First-principles data

With HSE, we obtain for PbSn₃MgSe₅ in Cm, monoclinic a Pb–neighbour distance averaged over the 6 closest atoms of 3.068 Å and a Sn–neighbour distance averaged over the 6 closest atoms of 3.024 Å.